wurtzite ZnSe was studied in r²SCAN, where its mean coefficient of linear thermal expansion at 1000 K equals 8.7 ppm/K and its mean coefficient of linear thermal expansion at 1300 K equals 8.7 ppm/K.
Within r2SCAN+rVV10, Ti-ended Ti3SiC2 (0001) covered by Cr (110) is found to have an equilibrium interfacial distance d_0 of 2.43 Å.
Within r²SCAN, Y6GaSe5 [C2/m] is found to have an average Bader volume of Y of 16.3 Å3, an average Bader volume of Ga of 34.0 Å3 and an average Bader volume of Se of 32.2 Å3.
Within r2SCAN+rVV10, BaAu2SnSeS3 [P1] is found to have an average volume per atom of 27 A^3/atom.
Within r2SCAN with HSE06 band edges, a Ga antisite on the Na site (GaNa) in beta-NaGaO2 (remark: further charges may be stable) is found to have a number of unpaired electrons (q = +2) of 0.00, a number of unpaired electrons (q = +1) of 1 and a number of unpaired electrons (q = 0) of 0.00.
Mg4In2Ga [Immm] was studied in r²SCAN, where its Re ε_r at 633 nm wavelength equals -29 and its absorptive part ε_2 of the complex permittivity for 633 nm light equals 35.
Ba2CuTaO6 [Fm-3m] was studied in r²SCAN, where its B/G equals 1.73, its longitudinal sound velocity equals 5.87 km s⁻¹, its transverse sound velocity equals 3.35 km s⁻¹, its average elastic wave velocity v_m equals 3.73 km s⁻¹, its characteristic Debye temperature Θ equals 470 K and its minimum lattice thermal conductivity equals 1.3 W/m·K.
NaCl-type CaTe was studied in r2SCAN + SOC, where its intrinsic S at 900 K equals -211 μV K⁻¹.
Within r2SCAN with HSE06 band edges, interstitial S (S_i) in Ga2SiS [I-42d] (in the growth limit that most favours this defect) (remark: further charges may be stable) is found to have a ΔH_f (E_F = E_VBM + E_g/2) of 2.43 eV.
SnP2Se3S3 [R3] was studied in HSE06 + SOC, where its intrinsic S at 900 K equals -212 μV K⁻¹.
Ni2FeSe4 [C2/m] was studied in r²SCAN, where its saturation magnetic polarisation J_s equals 0.16 T and its spin polarization P at the Fermi energy equals -62 %.
V2O5 [Cc] was studied in r2SCAN + SOC, where its intrinsic charge-carrier density (n_i, 900 K) equals 3.7e+15 per cm³.